Simulation summary

When Zn3Se2S (space group Cc) is calculated with r2SCAN, the max. longitudinal piezo coefficient e is 0.05 C/m², the maximum longitudinal piezoelectric coefficient d_33* is 0.5 pC/N, the max. piezo charge constant d (shear mode) is 1.0 pC/N, the abs(d_h) is 0.0 pC/N, the maximum longitudinal piezoelectric voltage coefficient is 6.6 mV m/N and the (k_t²)_max is 0.0 %.
We ran r²SCAN+rVV10 and r²SCAN on orthorhombic BeZnTe₂ (space group Pna2₁) and found that its max. longitudinal piezo coefficient e is 0.19 C/m², its maximum longitudinal piezoelectric coefficient d_33* is 1.8 pC/N, its max. piezo charge constant d (shear mode) is 2.0 pC/N, its abs(d_h) is 0.6 pC/N, its maximum longitudinal piezoelectric voltage coefficient is 21.0 mV m/N and its (k_t²)_max is 0.3 %.
We ran r²SCAN+U and HSE06 on CrGeMoO6 (space group P42nm) and found that its max. longitudinal piezo coefficient e is 0.34 C/m², its maximum longitudinal piezoelectric coefficient d_33* is 1.2 pC/N, its max. piezo charge constant d (shear mode) is 2.6 pC/N, its abs(d_h) is 0.1 pC/N, its maximum longitudinal piezoelectric voltage coefficient is 8.2 mV m/N and its (k_t²)_max is 0.2 %.
We ran r²SCAN+rVV10 and r²SCAN on tetragonal Cd₂TeSe (space group I4̄2d) and found that its max. longitudinal piezo coefficient e is 0.17 C/m², its maximum longitudinal piezoelectric coefficient d_33* is 4.1 pC/N, its max. piezo charge constant d (shear mode) is 7.3 pC/N, its abs(d_h) is 0.0 pC/N, its maximum longitudinal piezoelectric voltage coefficient is 44.4 mV m/N and its (k_t²)_max is 0.4 %.
We ran r2SCAN on Cd3BeS4 (space group P-43m) and found that its max. longitudinal piezo coefficient e is 0.25 C/m², its maximum longitudinal piezoelectric coefficient d_33* is 3.8 pC/N, its max. piezo charge constant d (shear mode) is 6.6 pC/N, its abs(d_h) is 0.0 pC/N, its maximum longitudinal piezoelectric voltage coefficient is 47.0 mV m/N and its (k_t²)_max is 0.7 %.
When monoclinic BiTeO₄ (space group Cc) is calculated with r2SCAN, the max. longitudinal piezo coefficient e is 3.65 C/m², the maximum longitudinal piezoelectric coefficient d_33* is 39.0 pC/N, the max. piezo charge constant d (shear mode) is 91.7 pC/N, the abs(d_h) is 4.3 pC/N, the maximum longitudinal piezoelectric voltage coefficient is 84.5 mV m/N and the (k_t²)_max is 17.4 %.